Simulation summary

Calculations on RbCdP (P6_3/mmc) with r2SCAN+rVV10 yield a field gradient Vzz (Rb) of -3.70 ×10²¹ V/m², a field gradient's asymmetry (Rb) of 0.00, a quadrupole coupling size (Rb) of 11.9 MHz, a highest NQR line (Rb) of 5.97 MHz, a field gradient Vzz (Cd) of 26.3 ×10²¹ V/m² and a field gradient's asymmetry (Cd) of 0.00. Calculations on Na4CuTeO6 (P2/c) with r²SCAN yield a bulk modulus of 76 GPa.